## Rb2CrAgH6 (P-3m1)
r2SCAN results
volume of the conventional unit cell (Z = 1): 164.7 Å³
volume per atom: 16.47 Å³

## InGaAl2O6 (Cm)
PBEsol results
unit cell volume: 216.8 Å³
number of formula units Z: 2
volume per atom: 10.84 Å³

## CuF2 (Cmce)
r2SCAN+rVV10 results
unit cell volume (Z = 4): 133.1 Å³

## NaNCO (R3m)
vdW-DF2 results
volume of the unit cell (hexagonal axes): 170.7 Å³
number of formula units Z: 3

## NaCuS (F-43m)
PBEsol+D3(BJ) results
unit cell volume: 193.4 Å³
number of formula units Z: 4
volume per atom: 16.11 Å³

## Fe2S3 (P-31c)
HSE06 results
conventional cell volume (20 atoms): 304.3 Å³

## GeSe2 (P-3m1)
r2SCAN+rVV10 results
cell volume (Z = 1): 69.16 Å³
volume per atom: 23.05 Å³

## K2PdBr4 (P4/mmm)
PET-MAD-S 1.6 (machine-learned potential) results
unit cell volume (Z = 1): 237.6 Å³

## InGaNBi (P3m1)
r2SCAN+SOC results
volume of the unit cell (4 atoms): 95.12 Å³
volume per atom: 23.78 Å³

## CuHf4N3 (R-3m)
r2SCAN+rVV10 results
unit cell volume (hexagonal axes, Z = 3): 313.4 Å³
volume per atom: 13.06 Å³

## Sr2ScS3 (P-3m1)
r2SCAN results
volume of the unit cell: 141.4 Å³
number of formula units Z: 1
volume per atom: 23.57 Å³

## ZnGe2 (Fm-3m)
mBEEF results
conventional cell volume (Z = 4): 228.0 Å³

## GeBi2S2Te2 (R3m)
rVV10 results
volume of the unit cell (hexagonal axes, 21 atoms): 621.5 Å³

## Cu2PbO2 (C2/c)
r2SCAN results
volume of the unit cell (Z = 4): 301.4 Å³

## h-BN (P6_3/mmc)
r2SCAN+rVV10 results
unit-cell volume (4 atoms): 35.33 Å³
volume per atom: 8.834 Å³

## Ba3Lu2O5Se (P4/mmm)
r2SCAN results
volume of the conventional unit cell (Z = 1): 215.4 Å³